Calculated properties

| compound | symmetry | system | method | remark | result | experiment |
|---|---|---|---|---|---|---|
| Fe3Co3Pt4 | P3m1, #156 | - | EAM (force field) | - | lowest optical phonon frequency at Γ (imaginary shown as negative) 28.00 cm-1 | - |
| L12 Zr3Al | - | - | optB86b-vdW | - | enthalpy of formation -0.31 eV per atom | - |
| Mg2ZnO3 | Cmcm | - | N12-SX | - | computed electronic band gap 4.16 eV | - |
| SrCoSn3 | I4mm, #107 | - | r2SCAN | - | ħω_p (intraband, unscreened) 3.35 eV; minimum unscreened plasma energy over polarizations 3.09 eV; lowest plasmon energy 13.54 eV; negative of the ratio of the real to the imaginary part of the permittivity at 633 nm 0.26; absorptance averaged over the solar spectrum in the opaque limit 42 %; daylight transmittance of a 10 nm film 27 % | - |
| RhCu3Ga3 | P63/m, #176 | - | r2SCAN | - | average QTAIM charge of Rh -0.82 e; average QTAIM charge of Cu -0.05 e; average QTAIM charge of Ga 0.32 e | - |
| 2H-CuAlO2 | P63/mmc | Mg on Cu's site | r2SCAN with HSE06 band edges | - | ZPL for capture of a valence-band hole (initial charge state 0) 2.58 eV; lattice relaxation energy for hole capture by the 0 charge state 0.32 eV; average phonon energy ⟨ħω⟩ for hole trapping at a defect of charge 0 87 meV; lower-bound Huang-Rhys factor for capture of a hole by the defect with charge 0 3.7; classical nonradiative hole-trapping barrier (defect charge 0 before capture) 4.01 eV; luminescence peak if a centre of charge 0 captures a hole radiatively 2.26 eV | - |
| ErCuS2 | Pnma, #62 | Mg_{Cu} | r2SCAN with HSE06 band edges | 4f levels left out | charge-state transition level (+1/0) referenced to the VBM 2.61 eV; charge-state transition level (+1/0) under the CBM 0.05 eV | - |
| Ca2ZnIn | P4/mmm, #123 | - | r2SCAN | - | Ca-3d N(EF) per eV per Ca atom 0.46; Zn-3d N(EF) per eV per Zn atom 0.006; In-5s N(EF) per eV per In atom 0.044; In-5p N(EF) per eV per In atom 0.64 | - |
| SrMn3(AsO4)3 | Imma | - | HSE06 | - | max. abs. magnetic moment per Mn atom (within atomic spheres) 4.24 μB | - |
| KTlSeS | Ima2, #46 | uniaxial strain ∥ [010]: +2.25% | r2SCAN | - | static εr 11.5 | - |
| BaSnF4 | Amm2, #38 | - | PET-MAD-S 1.6 (machine-learned potential) | - | volume per atom 18.9 Å^3/atom | - |
| InGaAs2 | I-42d | - | r2SCAN+rVV10 | - | pressure coefficient of the band gap dE_g/dP 99.6 meV/GPa; computed derivative of the band gap with respect to ln V -6.67 eV; computed logarithmic volume derivative of the minimum direct bandgap -6.67 eV; bulk modulus of elasticity 67.0 GPa | Ga0.5In0.5As (alloy, F-43m): pressure slope of the gap 109.5 meV/GPa |
| Ac2MnSnS6 | P21/c | - | r2SCAN | - | EFG tensor eigenvalue Vzz for Mn 2.73 ×10²¹ V/m²; electric field gradient asymmetry η at the manganese nucleus 0.04; abs(CQ) for Mn 21.8 MHz; Mn NQR frequency ν_NQR (highest line) 6.54 MHz; EFG tensor eigenvalue Vzz for Ac -12.0 ×10²¹ V/m²; electric field gradient asymmetry η at the actinium nucleus 0.51 | - |
| Ra2BiNbO6 | R-3, #148 | - | r2SCAN | - | ρ 8.65 g/cm³ | - |
| C4H12N12Na2O6 | C2/m, #12 | - | r2SCAN+rVV10 | - | valence-band separation Ev1 − Ev2 0.43 eV | - |
| Ag2ScInS4 | I-4, #82 | - | r2SCAN | - | abs(CQ) for In 20.4 MHz; In NQR frequency ν_NQR (highest line) 3.40 MHz; EFG tensor eigenvalue Vzz for S 6.84 ×10²¹ V/m²; electric field gradient asymmetry η at the sulfur nucleus 0.41; abs(CQ) for S 11.5 MHz; S NQR frequency ν_NQR (highest line) 5.90 MHz | - |
| SrHg3Ti4O12 | R3, #146 | - | G0W0 with the Wannier-Mott model (from r2SCAN) | with the binding by the Wannier-Mott model | computed Eg^opt (G0W0+BSE) 2.67 eV | - |
| matlockite-type BiOI | - | - | B3LYP | it relaxed far from the starting structure; the highest polar mode's | zone-centre transverse optical phonon frequency 474 cm-1 | - |
| Sc2Zr2Zn | I4/mmm, #139 | - | r2SCAN | - | shear modulus G 35.7 GPa; modulus of elasticity 92.9 GPa; Poisson coefficient 0.30; ρ 5.19 g/cm³; bulk modulus of elasticity 77.4 GPa; AU 1.0 | - |
| V6NiSb | Pm-3, #200 | - | r2SCAN + spin-orbit coupling | - | μ_orb of V (spins ∥ a) -0.005 μB; μ_orb of Ni (spins ∥ a) 0.033 μB | - |
| monoclinic CsSnCl3 | P21/c | - | r2SCAN+rVV10 | - | enthalpy of formation -1.72 eV per atom | - |
| Na2BaSrB2O6 | Cm, #8 | -2% isotropic strain within the (100) plane | HSE06+BSE | - | lowest direct exciton binding energy 0.781 eV; real part of the complex refractive index at 589 nm with excitonic effects 1.815 | - |
| Al4SiGe3O14 | R-3m, #166 | - | WC | - | harmonic mean of the directional hole effective masses 1.127 mₑ | - |
| RaSr2(PO4)2 | R-3m, #166 | - | r2SCAN shifted to the HSE06 gap | - | energy at which direct absorption first reaches 1 per micrometre 7.55 eV; computed onset energy in excess of the band gap Eg 0.54 eV; energy at which direct absorption first reaches 10 per micrometre 7.81 eV; direct optical absorption coefficient α at λ = 589 nm 0.00 per μm; limiting efficiency of a 0.5-micrometre-thick solar cell based on the direct absorption spectrum 0.0 % | - |
| La3Al11 | Immm | (011) surface, ending in Al over Al and La | r2SCAN | - | mean E_surf 1.11 J m⁻²; average tensile surface stress (τ11 + τ22)/2 1.0 N/m | - |
| CaMgZn | P4/nmm, #129 | - | r2SCAN | - | ε″ (interband, 0.5 eV) 69; ε″ (interband, 0.75 eV) 35; ε″ (interband, 1 eV) 21; ε″ (interband, 1.25 eV) 22; ε″ (interband, 1.5 eV) 23; ε″ (interband, 2 eV) 9.1 | - |
| CoRu3 | P-6m2, #187 | - | PBEsol+DMFT at 600 K with a fixed double counting, paramagnetic | - | PM-state E_gap (DMFT) 0.0 eV; effective mass enhancement from dynamical mean-field theory 1.58; DMFT Sommerfeld coefficient per mole of formula units 18.4 mJ/(mol K²); maximum instantaneous local moment along a single axis (DMFT) 1.62 μB; largest screened local moment along one axis from paramagnetic DMFT 0.59 μB | - |
| AgCrHfS4 | Cm, #8 | - | r2SCAN and PBEsol+U | signs depend on the cell's orientation | piezoelectric modulus e31 0.41 C/m²; piezoelectric modulus e32 0.19 C/m²; piezoelectric modulus e33 -0.24 C/m²; piezoelectric modulus e35 -0.15 C/m² | - |
| BaMg3Au2 | P6/mmm, #191 | - | r2SCAN | - | ε″ (interband, 0.5 eV) 75; ε″ (interband, 0.75 eV) 69; ε″ (interband, 1 eV) 53; ε″ (interband, 1.25 eV) 34; ε″ (interband, 1.5 eV) 26; ε″ (interband, 2 eV) 10 | - |
| Ca2GaBr | P21/m, #11 | - | r2SCAN+rVV10 | - | average QTAIM charge of Ca 1.35 e; average QTAIM charge of Ga -1.77 e; average QTAIM charge of Br -0.93 e | - |
| RuPdGa2 | Cmmm, #65 | - | r2SCAN | - | computed electronic band gap 0.00 eV | - |
| LaBS3 | Pna21, #33 | - | r2SCAN | - | E_above_hull 0.0 meV per atom; E_coh per atom 5.35 eV per atom; ρ 3.84 g/cm³ | - |